Simulation summary

* glassy 84.4HfO2·15.6Al2O3: r2SCAN+rVV10 (remark: a learned potential made the glass) average Al Born effective charge Z* 2.99 e, average Hf Born effective charge Z* 4.88 e, average O Born effective charge Z* -2.35 e
* SrMgSbBr in R-3m: r2SCAN with spin–orbit coupling r2SCAN E_g w/ SOC 1.68 eV
* P4/nmm LaCuOS(001) on top of P-43m Cu3NbSe4(100): r2SCAN+rVV10 with HSE06 band edges valence band offset (LaCuOS relative to Cu3NbSe4) 0.90 eV, conduction band offset (LaCuOS relative to Cu3NbSe4) 1.60 eV
* 2H delafossite CuAlO2: PBEsol+D3(BJ) computed energy band gap 2.0 eV